Simulation summary

Calculations on HgCrCl3 (R-3) with r2SCAN+U+rVV10 yield a ΔE_f of -1.06 eV per atom.
With r²SCAN, we obtain for orthorhombic YZr3Ir2 intermetallic (Pmc21) a ΔE_f of -0.78 eV per atom.
With r²SCAN, we obtain for Ca2V2O7 (C2/m) a ΔE_f of -3.02 eV per atom. Experimentally, Ca2V2O7 (P-1) has a formation enthalpy of -3083.4 kJ/mol, or -2.9052 eV/atom (298 K).
With rSCAN, we obtain for cubic Sr3CaSO3 (Pm-3m) a ΔE_f of -2.60 eV per atom.
Calculations on orthorhombic nickel protactinium tin sulfide NiPaSn2S5 (Cmc21) with r2SCAN+rVV10 yield a ΔE_f of -0.92 eV per atom.
With PBEsol, we obtain for orthorhombic ZrTaCo2Ni2 intermetallic (Imm2) a ΔE_f of -0.30 eV per atom.
With r2SCAN+rVV10, we obtain for tetragonal cesium cerium silver sulfide CsCe2AgS5 (I4/mcm) a ΔE_f of -1.66 eV per atom.
Calculations on huntite-type gadolinium ferroborate with r2SCANh yield a ΔE_f of -2.49 eV per atom.